Simulation summary

We ran r2SCAN+rVV10 on Ta(110) [Im-3m] deposited on Mo2C(010) [Pbcn] and found that its work of separation is 5.16 J/m², its shortest distance across is 2.12 Å and its contact potential is 0.60 eV.